First-principles data

Compound; Symmetry; Functional; Result
WFe2; Fd-3m; r2SCAN meta-GGA; "W 5d PDOS at E_F (states/eV/W atom) 1.10; Fe 3d PDOS at E_F (states/eV/Fe atom) 0.76"
MgMoPd6; P4/mmm; r2SCAN meta-GGA; "Mo 4d PDOS at E_F (states/eV/Mo atom) 1.39; Pd 4d PDOS at E_F (states/eV/Pd atom) 0.15"
Rh2IrSn4; C2/m, monoclinic; r2SCAN meta-GGA; "Rh 4d PDOS at E_F (states/eV/Rh atom) 0.42; Ir 5d PDOS at E_F (states/eV/Ir atom) 0.32; Sn 5s PDOS at E_F (states/eV/Sn atom) 0.048; Sn 5p PDOS at E_F (states/eV/Sn atom) 0.32"
Y2IrPd3Ga4; P-4m2, tetragonal; r2SCAN meta-GGA; "Y 4d PDOS at E_F (states/eV/Y atom) 0.84; Ir 5d PDOS at E_F (states/eV/Ir atom) 0.38; Pd 4d PDOS at E_F (states/eV/Pd atom) 0.25; Ga 4s PDOS at E_F (states/eV/Ga atom) 0.050; Ga 4p PDOS at E_F (states/eV/Ga atom) 0.55"
CaLaAgGa; F-43m, cubic; r2SCAN meta-GGA; "Ca 3d PDOS at E_F (states/eV/Ca atom) 0.40; La 5d PDOS at E_F (states/eV/La atom) 0.77; La 4f PDOS at E_F (states/eV/La atom) 0.13; Ag 4d PDOS at E_F (states/eV/Ag atom) 0.076; Ga 4s PDOS at E_F (states/eV/Ga atom) 0.027; Ga 4p PDOS at E_F (states/eV/Ga atom) 1.10"
CrFeSb4; P2/m, monoclinic; r2SCAN meta-GGA; "Cr 3d PDOS at E_F (states/eV/Cr atom) 0.90; Fe 3d PDOS at E_F (states/eV/Fe atom) 1.08; Sb 5s PDOS at E_F (states/eV/Sb atom) 0.019; Sb 5p PDOS at E_F (states/eV/Sb atom) 0.26"
La2Ni4Sb3As; P-4m2; r2SCAN meta-GGA; "La 5d PDOS at E_F (states/eV/La atom) 0.32; La 4f PDOS at E_F (states/eV/La atom) 0.076; Ni 3d PDOS at E_F (states/eV/Ni atom) 0.45; Sb 5s PDOS at E_F (states/eV/Sb atom) 0.020; Sb 5p PDOS at E_F (states/eV/Sb atom) 0.24; As 4s PDOS at E_F (states/eV/As atom) 0.030"
Sc8Ge3Te4Se; R-3m, rhombohedral; r2SCAN meta-GGA; "Sc 3d PDOS at E_F (states/eV/Sc atom) 0.55; Ge 4s PDOS at E_F (states/eV/Ge atom) 0.002; Ge 4p PDOS at E_F (states/eV/Ge atom) 0.061; Te 5s PDOS at E_F (states/eV/Te atom) 0.001; Te 5p PDOS at E_F (states/eV/Te atom) 0.056; Se 4p PDOS at E_F (states/eV/Se atom) 0.031"
V5Ru6As; Immm; r2SCAN meta-GGA; "V 3d PDOS at E_F (states/eV/V atom) 0.90; Ru 4d PDOS at E_F (states/eV/Ru atom) 0.43; As 4s PDOS at E_F (states/eV/As atom) 0.056; As 4p PDOS at E_F (states/eV/As atom) 0.052"
Au2ZnGa2; P-3m1, trigonal; r2SCAN meta-GGA; "Au 5d PDOS at E_F (states/eV/Au atom) 0.074; Zn 3d PDOS at E_F (states/eV/Zn atom) 0.004; Ga 4s PDOS at E_F (states/eV/Ga atom) 0.11; Ga 4p PDOS at E_F (states/eV/Ga atom) 0.25"
ScPdPtCu; F-43m; r2SCAN meta-GGA; "Sc 3d PDOS at E_F (states/eV/Sc atom) 0.44; Pd 4d PDOS at E_F (states/eV/Pd atom) 0.26; Pt 5d PDOS at E_F (states/eV/Pt atom) 0.24; Cu 3d PDOS at E_F (states/eV/Cu atom) 0.11"
MnAgZn6; P4/mmm, tetragonal; r2SCAN meta-GGA; "Mn 3d PDOS at E_F (states/eV/Mn atom) 0.68; Ag 4d PDOS at E_F (states/eV/Ag atom) 0.037; Zn 3d PDOS at E_F (states/eV/Zn atom) 0.006"
NiZr6Cl15; Im-3m; r2SCAN meta-GGA; "Ni 3d PDOS at E_F (states/eV/Ni atom) 1.44; Zr 4d PDOS at E_F (states/eV/Zr atom) 1.13; Cl 3p PDOS at E_F (states/eV/Cl atom) 0.055"
ZrTi2Sn; Cmcm; r2SCAN meta-GGA; "Zr 4d PDOS at E_F (states/eV/Zr atom) 0.56; Ti 3d PDOS at E_F (states/eV/Ti atom) 0.65; Sn 5s PDOS at E_F (states/eV/Sn atom) 0.003; Sn 5p PDOS at E_F (states/eV/Sn atom) 0.098"
TaRuCu2; I4/mmm, tetragonal; r2SCAN meta-GGA; "Ta 5d PDOS at E_F (states/eV/Ta atom) 0.61; Ru 4d PDOS at E_F (states/eV/Ru atom) 0.28; Cu 3d PDOS at E_F (states/eV/Cu atom) 0.13"
La3N2Cl; P63/mmc, hexagonal; r2SCAN meta-GGA; "La 5d PDOS at E_F (states/eV/La atom) 0.60; La 4f PDOS at E_F (states/eV/La atom) 0.14; N 2p PDOS at E_F (states/eV/N atom) 0.061; Cl 3p PDOS at E_F (states/eV/Cl atom) 0.026"
Sr2AuAl; P21/m, monoclinic; r2SCAN meta-GGA; "Sr 4d PDOS at E_F (states/eV/Sr atom) 0.55; Au 5d PDOS at E_F (states/eV/Au atom) 0.071; Al 3p PDOS at E_F (states/eV/Al atom) 0.91"
Ca4Ni2CuC5; C2/m, monoclinic; r2SCAN meta-GGA; "Ca 3d PDOS at E_F (states/eV/Ca atom) 0.19; Ni 3d PDOS at E_F (states/eV/Ni atom) 0.13; Cu 3d PDOS at E_F (states/eV/Cu atom) 0.078; C 2p PDOS at E_F (states/eV/C atom) 0.11"
Sr3RhCu; P21/m, monoclinic; r2SCAN meta-GGA; "Sr 4d PDOS at E_F (states/eV/Sr atom) 0.34; Rh 4d PDOS at E_F (states/eV/Rh atom) 0.25; Cu 3d PDOS at E_F (states/eV/Cu atom) 0.048"
Sc2Ru5Si3; Cmc21, orthorhombic; r2SCAN meta-GGA; "Sc 3d PDOS at E_F (states/eV/Sc atom) 0.47; Ru 4d PDOS at E_F (states/eV/Ru atom) 0.82; Si 3p PDOS at E_F (states/eV/Si atom) 0.21"
Pd8Zn2In; Immm; r2SCAN meta-GGA; "Pd 4d PDOS at E_F (states/eV/Pd atom) 0.39; Zn 3d PDOS at E_F (states/eV/Zn atom) 0.008; In 5s PDOS at E_F (states/eV/In atom) 0.087; In 5p PDOS at E_F (states/eV/In atom) 0.30"
YSc5; Cm, monoclinic; r2SCAN meta-GGA; "Y 4d PDOS at E_F (states/eV/Y atom) 0.73; Sc 3d PDOS at E_F (states/eV/Sc atom) 0.77"
SrLaAuIn; F-43m; r2SCAN meta-GGA; "Sr 4d PDOS at E_F (states/eV/Sr atom) 0.39; La 5d PDOS at E_F (states/eV/La atom) 0.82; La 4f PDOS at E_F (states/eV/La atom) 0.14; Au 5d PDOS at E_F (states/eV/Au atom) 0.14; In 5s PDOS at E_F (states/eV/In atom) 0.026; In 5p PDOS at E_F (states/eV/In atom) 1.29"
Sc2Ru2Al; Immm, orthorhombic; r2SCAN meta-GGA; "Sc 3d PDOS at E_F (states/eV/Sc atom) 0.38; Ru 4d PDOS at E_F (states/eV/Ru atom) 0.83; Al 3p PDOS at E_F (states/eV/Al atom) 0.26"